Simulation summary

## tetragonal BaGe₂P₂ (space group P4₂mc), As_P, in the growth environment that most promotes this defect
r2SCAN with HSE06 band edges results
defect formation energy at the valence band maximum (q = 0): 0.07 eV

## monoclinic BiIn₃S₄ (space group Cc), F_S, Wyckoff site 4a, (x, y, z) = (0.37, 0.22, 0.07), atomic chemical potentials minimizing the defect formation energy
r2SCAN+rVV10 with HSE06 band edges results
defect formation energy at the valence band maximum (q = +1): -1.09 eV
defect formation energy at the valence band maximum (q = 0): 0.10 eV
defect formation energy at the valence band maximum (q = -1): 1.81 eV

## wurtzite InAs, Zr_In, in the growth environment that most promotes this defect
r2SCAN+rVV10 with HSE06 band edges results
defect formation energy at the valence band maximum (q = +1): 1.18 eV
defect formation energy at the valence band maximum (q = 0): 1.64 eV

## chalcopyrite CuInSe2 (space group I-42d), N on Se's site, in the growth that favours it most
r2SCAN with HSE06 band edges results
defect formation energy at the valence band maximum (q = 0): 3.06 eV
defect formation energy at the valence band maximum (q = -1): 3.11 eV

## orthorhombic Ag₂SO₄ (space group Fddd), Cd_Ag, in the growth environment that most promotes this defect
r2SCAN with HSE06 band edges results
remark: further charges may be stable
defect formation energy at the valence band maximum (q = -1): 5.36 eV

## orthorhombic Cu₂O₃ (space group Fdd2), Oᵢ, chemical potentials set by the host's decomposition products
r2SCAN with HSE06 band edges results
defect formation energy at the valence band maximum (q = +2): 1.41 eV
defect formation energy at the valence band maximum (q = +1): 1.24 eV
defect formation energy at the valence band maximum (q = 0): 1.71 eV

## tetragonal AgMg₂AlSe₄ (space group I4̄2m), V_Se, in the growth environment that most promotes this defect
r2SCAN+rVV10 with HSE06 band edges results
defect formation energy at the valence band maximum (q = +2): 0.88 eV
defect formation energy at the valence band maximum (q = 0): 2.81 eV
defect formation energy at the valence band maximum (q = -1): 5.60 eV
defect formation energy at the valence band maximum (q = -2): 9.17 eV

## tetragonal LaYZn₂As₂O₂ (space group P4mm), Li_Zn, in the growth environment that most promotes this defect
r2SCAN with HSE06 band edges results
defect formation energy at the valence band maximum (q = 0): 0.56 eV
defect formation energy at the valence band maximum (q = -1): 0.57 eV

## tetragonal AgCuCdSnSe₄ (space group I4̄), V_Se, in the growth environment that most promotes this defect
r2SCAN+rVV10 with HSE06 band edges results
remark: further charges may be stable
defect formation energy at the valence band maximum (q = +2): 2.28 eV
defect formation energy at the valence band maximum (q = 0): 1.68 eV

## stibnite Sb₂S₃ (space group Pnma), F_S, 4c site (0.38, 0.25, 0.56), most favorable growth conditions for this defect
r2SCAN+rVV10 with HSE06 band edges results
remark: further charges may be stable
defect formation energy at the valence band maximum (q = +1): -0.56 eV
defect formation energy at the valence band maximum (q = 0): 0.84 eV
defect formation energy at the valence band maximum (q = -1): 2.11 eV

## rhombohedral Sr₂O(CN₂) (space group R3̄m), Nᵢ, in the growth environment that most promotes this defect
r2SCAN with HSE06 band edges results
defect formation energy at the valence band maximum (q = +1): 2.64 eV
defect formation energy at the valence band maximum (q = 0): 4.16 eV
defect formation energy at the valence band maximum (q = -1): 6.33 eV
defect formation energy at the valence band maximum (q = -2): 11.29 eV

## monoclinic WO(P₂O₇) (space group C2/m), N_O, 4i, frac. coords. 0.37 0 0.19, growth conditions minimizing the defect's E_form
r2SCAN+rVV10 with HSE06 band edges results
defect formation energy at the valence band maximum (q = +1): 1.94 eV
defect formation energy at the valence band maximum (q = 0): 2.73 eV
defect formation energy at the valence band maximum (q = -1): 4.43 eV

## orthorhombic Mg₃SeS₂ (space group Immm), Se_S, in the growth environment that most promotes this defect
r2SCAN with HSE06 band edges results
defect formation energy at the valence band maximum (q = +1): 0.24 eV
defect formation energy at the valence band maximum (q = 0): 0.04 eV

## PbTi3O7 (space group P21/m), Pb vacancy, in the growth that favours it most
r2SCAN with HSE06 band edges results
defect formation energy at the valence band maximum (q = +3): 1.89 eV
defect formation energy at the valence band maximum (q = +2): 1.91 eV
defect formation energy at the valence band maximum (q = -2): 4.17 eV

## Ba2MgAs2 (space group Cmc21), Co on Mg's site, in the growth that favours it most
r2SCAN+rVV10 with HSE06 band edges results
defect formation energy at the valence band maximum (q = +3): 1.85 eV
defect formation energy at the valence band maximum (q = +2): 1.40 eV
defect formation energy at the valence band maximum (q = +1): 1.16 eV
defect formation energy at the valence band maximum (q = 0): 1.23 eV
defect formation energy at the valence band maximum (q = -1): 2.15 eV
defect formation energy at the valence band maximum (q = -2): 4.23 eV

## tetragonal Cu₃AsS₄ (space group I4̄2m), As_Cu, Wyckoff site 2a, (x, y, z) = (0, 0, 0), atomic chemical potentials minimizing the defect formation energy
r2SCAN with HSE06 band edges results
remark: further charges may be stable
defect formation energy at the valence band maximum (q = 0): 2.30 eV

## rhombohedral Sr₃ZnPtO₆ (space group R3̄c), V_Zn, in the growth environment that most promotes this defect
r2SCAN with HSE06 band edges results
remark: further charges may be stable
defect formation energy at the valence band maximum (q = -1): 2.64 eV
defect formation energy at the valence band maximum (q = -2): 4.06 eV

## orthorhombic SrCaZnP₂ (space group Cmc2₁), Pm_Ca, in the growth environment that most promotes this defect
r2SCAN with HSE06 band edges results
defect formation energy at the valence band maximum (q = +1): -0.13 eV
defect formation energy at the valence band maximum (q = 0): 0.84 eV

## orthorhombic Mg₂VN₃ (space group Cmc2₁), Mo_V, in the growth environment that most promotes this defect
r2SCAN with HSE06 band edges results
remark: further charges may be stable
defect formation energy at the valence band maximum (q = +1): -1.42 eV
defect formation energy at the valence band maximum (q = 0): 1.00 eV

## B-Ta2O5 (space group C2/c), La on Ta's site, in the growth that favours it most
r2SCAN with HSE06 band edges results
defect formation energy at the valence band maximum (q = +2): 2.75 eV
defect formation energy at the valence band maximum (q = +1): 4.36 eV
defect formation energy at the valence band maximum (q = 0): 5.05 eV
defect formation energy at the valence band maximum (q = -1): 6.98 eV

## tetragonal MgHgTe₂ (space group I4̄2d), V_Hg, in the growth environment that most promotes this defect
r2SCAN+rVV10 with HSE06 band edges results
remark: further charges may be stable
defect formation energy at the valence band maximum (q = +4): 1.96 eV
defect formation energy at the valence band maximum (q = +3): 1.57 eV
defect formation energy at the valence band maximum (q = +2): 1.50 eV
defect formation energy at the valence band maximum (q = 0): 2.00 eV
defect formation energy at the valence band maximum (q = -1): 2.27 eV
defect formation energy at the valence band maximum (q = -2): 2.94 eV

## half-Heusler HfCoSb, V_Co, in the growth environment that most promotes this defect
r2SCAN with HSE06 band edges results
defect formation energy at the valence band maximum (q = +3): 0.48 eV
defect formation energy at the valence band maximum (q = +2): 0.22 eV
defect formation energy at the valence band maximum (q = +1): 0.03 eV
defect formation energy at the valence band maximum (q = 0): 1.47 eV

## trigonal WSeS (space group P3̄m1), N_S, in the growth environment that most promotes this defect
r2SCAN+rVV10 with HSE06 band edges results
defect formation energy at the valence band maximum (q = 0): 1.50 eV
defect formation energy at the valence band maximum (q = -1): 1.82 eV

## orthorhombic Zn₇P₁₀ (space group Fdd2), Si_P, Wyckoff site 16b, x = 0.05, y = 0.37, z = 0.6, growth conditions minimizing the defect formation energy
r2SCAN with HSE06 band edges results
defect formation energy at the valence band maximum (q = +1): 0.98 eV
defect formation energy at the valence band maximum (q = 0): 1.47 eV
defect formation energy at the valence band maximum (q = -1): 1.99 eV